Formula	Symmetry	Method	Result
AlF₄Li	C2/c	r²SCAN	CBM effective mass 0.67 m_e
MgSiF6	Fm-3m	r2SCAN shifted to the HSE06 gap	direct optical absorption onset E_onset at 10 μm⁻¹ 11.24 eV; optical absorption coefficient for vertical transitions at a wavelength of 589 nm 0.00 per μm; limiting efficiency of a 0.5-micrometre-thick solar cell based on the direct absorption spectrum 0.0 %
C₁₀H₁₀Br₄I₂N₂O₂U	P-1	r2SCAN shifted to the HSE06 gap+SOC	long-wavelength limit of the optical refractive index n∞ 1.85; optical dielectric constant 3.44; refractive index at 589 nm 1.91; optical birefringence (λ → ∞) 0.355; birefringence at 589 nm 0.408; constringence 18
LaAuSn	F-43m	r²SCAN	5d orbital population per La atom (occupied states) 2.2; DOS-weighted average of E − E_VBM over occupied La 5d states -2.45 eV; 4f orbital population per La atom (occupied states) 0.2; DOS-weighted average of E − E_VBM over occupied La 4f states -2.42 eV; 5d orbital population per Au atom (occupied states) 9.5; DOS-weighted average of E − E_VBM over occupied Au 5d states -4.95 eV
Ba₂Ce₃O₈	C2/m	r²SCAN	density of states effective mass for electrons 28 m_e; effective density of states in the conduction band at room temperature 3.8e+21 cm⁻³; energy difference between the first and second conduction bands 0.03 eV; hole effective mass 6.9 m_e; valence-band density-of-states effective mass 11 m_e; effective density of states in the valence band at room temperature 9.3e+20 cm⁻³
Ca4AsTe2Cl	P2/m	r2SCAN+rVV10 shifted to the HSE06 gap	calculated absorption onset energy minus bandgap 0.14 eV; direct optical absorption onset E_onset at 10 μm⁻¹ 2.97 eV; optical absorption coefficient for vertical transitions at a wavelength of 589 nm 1.4 per μm; limiting efficiency of a 0.5-micrometre-thick solar cell based on the direct absorption spectrum 22.6 %
CaCu₂Si	Cmcm	r²SCAN	color coordinate L* 69; CIE 1976 a* coordinate 3; b* value -4; C* value in CIELAB color space 4
Ag(VO)2(PO4)2	P21/c	r2SCAN+U	bulk modulus 83 GPa